First-principles data

| Formula | System | Theory | Remark | Thickness d from the bottommost to the topmost atom [Å] | Average outward relaxation of the first-neighbor shell around the defect [Å] | Maximum host-atom displacement Δr$_{max}$ [Å] |
|---|---|---|---|---|---|---|
| CoTeMoO$_{6}$ | neutral $\mathrm{V_{Co}}$ in a sheet, 36 atoms per supercell | r2SCAN | not the ground state | 7.546 | 0.138 | 0.290 |